Simulation summary

According to r2SCAN+rVV10 with HSE06 band edges, C2/m BaBiO3(20-1) on P-3m1 PtS2(0001) has a valence-band edge of the film above that of the substrate of 0.61 eV and a conduction-band edge of the film above that of the substrate of 0.00 eV.

According to r2SCAN+rVV10 with HSE06 band edges, an orthorhombic HfGeTe$_4$(010)/cubic GaN(110) stack has a valence-band edge of the film above that of the substrate of 1.80 eV and a conduction-band edge of the film above that of the substrate of -0.549 eV.

At the r2SCAN+rVV10 with HSE06 band edges level, a rhombohedral SmSI(0001)/rhombohedral NaScO$_2$(10$\bar{1}$4) stack (remark: 4f levels left out) shows a valence-band edge of the film above that of the substrate of -0.581 eV and a conduction-band edge of the film above that of the substrate of -3.19 eV.

At the r2SCAN+rVV10 with HSE06 band edges level, a cubic PbTe(100)/cubic BaSe(100) stack shows a valence-band edge of the film above that of the substrate of 1.42 eV and a conduction-band edge of the film above that of the substrate of -0.858 eV.

According to r2SCAN+rVV10 with HSE06 band edges, a wolframite-type InNbO$_4$(010)/trigonal SiO$_2$(10$\bar{1}$0) stack has a valence-band edge of the film above that of the substrate of -0.460 eV and a conduction-band edge of the film above that of the substrate of -3.46 eV.

According to r2SCAN+rVV10 with HSE06 band edges, a t-ZrO$_2$(100)/β-TeO$_3$(11$\bar{2}$0) stack, coincidence cell 2 has a valence-band edge of the film above that of the substrate of 1.34 eV and a conduction-band edge of the film above that of the substrate of 3.89 eV.

According to r2SCAN+rVV10 with HSE06 band edges, an orthorhombic CuSbS$_2$(001)/monoclinic Ba$_2$TiO$_4$(001) stack has a valence-band edge of the film above that of the substrate of 0.943 eV and a conduction-band edge of the film above that of the substrate of -3.18 eV.

According to r2SCAN+rVV10 with HSE06 band edges, Pnma TcP3(100) on P-6m2 InSe(0001) has a valence-band edge of the film above that of the substrate of 0.16 eV and a conduction-band edge of the film above that of the substrate of 0.01 eV.

At the r2SCAN+rVV10 with dielectric-dependent hybrid r2SCAN band edges level, a tetragonal CdSnAs$_2$(100)/B3 AlSb(100) stack, coincidence cell 2 (remark: not checked against measurements) shows a valence-band edge of the film above that of the substrate of 0.00 eV and a conduction-band edge of the film above that of the substrate of -1.49 eV.

At the r2SCAN+rVV10 with HSE06 band edges level, a tetragonal BiOF(001)/t-HfO$_2$(001) stack shows a valence-band edge of the film above that of the substrate of -0.127 eV and a conduction-band edge of the film above that of the substrate of -2.23 eV.

According to r2SCAN+rVV10 with HSE06 band edges, a cubic RuTe$_2$(110)/cubic GaP(110) stack has a valence-band edge of the film above that of the substrate of -0.38 eV and a conduction-band edge of the film above that of the substrate of -1.89 eV.

At the r2SCAN+rVV10 with HSE06 band edges level, a tetragonal CuGaS$_2$(110)/α-CaF$_2$(110) stack shows a valence-band edge of the film above that of the substrate of 4.75 eV and a conduction-band edge of the film above that of the substrate of -2.56 eV.

At the r2SCAN+rVV10 with HSE06 band edges level, a tetragonal CuAlSe$_2$(110)/cubic ZnSe(110) stack shows a valence-band edge of the film above that of the substrate of 0.366 eV and a conduction-band edge of the film above that of the substrate of 0.334 eV.

At the r2SCAN+rVV10 with HSE06 band edges level, a rhombohedral SbI$_3$(01$\bar{1}$2)/rhombohedral MoS$_2$(0001) stack shows a valence-band edge of the film above that of the substrate of -0.48 eV and a conduction-band edge of the film above that of the substrate of 0.30 eV.

At the r2SCAN+rVV10 with HSE06 band edges level, a cubic K$_2$O(111)/cubic Rb$_2$Te(111) stack shows a valence-band edge of the film above that of the substrate of 0.17 eV and a conduction-band edge of the film above that of the substrate of 0.87 eV.

According to r2SCAN+rVV10 with HSE06 band edges, a cubic BaSe(100)/monoclinic Sc$_2$Si$_2$O$_7$(010) stack has a valence-band edge of the film above that of the substrate of 3.05 eV and a conduction-band edge of the film above that of the substrate of -0.666 eV.

At the r2SCAN+rVV10 with HSE06 band edges level, a cubic NaBr(100)/tetragonal Ba$_2$ZrO$_4$(001) stack, coincidence cell 2 shows a valence-band edge of the film above that of the substrate of -1.66 eV and a conduction-band edge of the film above that of the substrate of -0.935 eV.

According to r2SCAN+rVV10 with dielectric-dependent hybrid r2SCAN band edges, a cubic CuI(100)/chalcopyrite MgGeAs$_2$(001) stack (remark: not checked against measurements) has a valence-band edge of the film above that of the substrate of 0.34 eV and a conduction-band edge of the film above that of the substrate of 1.59 eV.

According to r2SCAN+rVV10 with HSE06 band edges, P3121 Te(10-10) on P63/mmc BN(0001) has a valence-band edge of the film above that of the substrate of 2.14 eV and a conduction-band edge of the film above that of the substrate of -2.97 eV.

At the r2SCAN+rVV10 with HSE06 band edges level, an orthorhombic Bi$_2$SiO$_5$(110)/cubic SrTiO$_3$(110) stack shows a valence-band edge of the film above that of the substrate of 0.0690 eV.

According to r2SCAN+rVV10 with HSE06 band edges, a cubic InSb(110)/orthorhombic LaInO$_3$(100) stack has a valence-band edge of the film above that of the substrate of 2.79 eV and a conduction-band edge of the film above that of the substrate of -1.47 eV.

At the r2SCAN+rVV10 with HSE06 band edges level, an orthorhombic Ba$_2$ZnBi$_2$(010)/cubic BaS(100) stack shows a valence-band edge of the film above that of the substrate of 2.78 eV and a conduction-band edge of the film above that of the substrate of -0.256 eV.

At the r2SCAN+rVV10 with HSE06 band edges level, a cubic SrF$_2$(110)/α-Ge$_3$N$_4$(10$\bar{1}$0) stack shows a valence-band edge of the film above that of the substrate of -3.55 eV and a conduction-band edge of the film above that of the substrate of 1.70 eV.

At the r2SCAN+rVV10 with HSE06 band edges level, a cubic CuCl(100)/tetragonal BaSe$_3$(001) stack shows a valence-band edge of the film above that of the substrate of 0.35 eV and a conduction-band edge of the film above that of the substrate of 0.86 eV.

At the r2SCAN+rVV10 with HSE06 band edges level, a cubic InSb(110)/cubic MgAl$_2$O$_4$(110) stack shows a valence-band edge of the film above that of the substrate of 3.47 eV and a conduction-band edge of the film above that of the substrate of -3.71 eV.

According to r2SCAN+rVV10 with HSE06 band edges, a trigonal SrMg$_2$Sb$_2$(10$\bar{1}$1)/monoclinic La$_2$SiO$_5$(010) stack has a valence-band edge of the film above that of the substrate of 3.65 eV and a conduction-band edge of the film above that of the substrate of -1.30 eV.

According to r2SCAN+rVV10 with HSE06 band edges, a tetragonal BiOCl(001)/cubic GaAs(110) stack has a valence-band edge of the film above that of the substrate of -3.00 eV and a conduction-band edge of the film above that of the substrate of -0.944 eV.

At the r2SCAN+rVV10 with HSE06 band edges level, a PbFCl-type LaSF(101)/hexagonal LaBr$_3$(10$\bar{1}$1) stack, coincidence cell 2 shows a valence-band edge of the film above that of the substrate of 0.663 eV and a conduction-band edge of the film above that of the substrate of -1.39 eV.

According to r2SCAN+rVV10 with HSE06 band edges, Fm-3m CaTe(100) on I-42m Cu2HgSiTe4(001) has a valence-band edge of the film above that of the substrate of -0.39 eV and a conduction-band edge of the film above that of the substrate of 0.94 eV.

At the r2SCAN+rVV10 with HSE06 band edges level, F-43m ZnTe(110) on Fm-3m MgO(100), fit 2 shows a valence-band edge of the film above that of the substrate of 1.15 eV and a conduction-band edge of the film above that of the substrate of -3.51 eV.

At the r2SCAN+rVV10 with dielectric-dependent hybrid r2SCAN band edges level, a chalcopyrite CuAlTe$_2$(110)/tetragonal AlInAs$_2$(100) [zincblende (110)] stack (remark: not checked against measurements) shows a valence-band edge of the film above that of the substrate of 0.22 eV and a conduction-band edge of the film above that of the substrate of 0.86 eV.

At the r2SCAN+rVV10 with HSE06 band edges level, P63/m Si3N4(10-10) on P63/mmc BN(0001) shows a valence-band edge of the film above that of the substrate of 0.474 eV and a conduction-band edge of the film above that of the substrate of 0.748 eV.